r²SCAN gives Ba₃Cu₂F₂O₄ (space group I4/mmm, no. 139) an rms atomic displacement of barium per Cartesian direction at 0 K of 0.036 Å, an rms atomic displacement of copper per Cartesian direction at 0 K of 0.039 Å, an rms atomic displacement of oxygen per Cartesian direction at 0 K of 0.060 Å and an rms atomic displacement of fluorine per Cartesian direction at 0 K of 0.075 Å.

r2SCAN+U gives F₆Ni₂Sr (space group P3̄1m, no. 162) an rms atomic displacement of strontium per Cartesian direction at 0 K of 0.042 Å, an rms atomic displacement of nickel per Cartesian direction at 0 K of 0.042 Å and an rms atomic displacement of fluorine per Cartesian direction at 0 K of 0.065 Å.

r2SCAN+rVV10 gives HgCd3Se4 (space group P-43m) an rms atomic displacement of mercury per Cartesian direction at 0 K of 0.048 Å, an rms atomic displacement of cadmium per Cartesian direction at 0 K of 0.049 Å and an rms atomic displacement of selenium per Cartesian direction at 0 K of 0.046 Å.

r²SCAN gives S₄Sc₂Zn thiospinel an rms atomic displacement of zinc per Cartesian direction at 0 K of 0.047 Å, an rms atomic displacement of scandium per Cartesian direction at 0 K of 0.047 Å and an rms atomic displacement of sulfur per Cartesian direction at 0 K of 0.050 Å.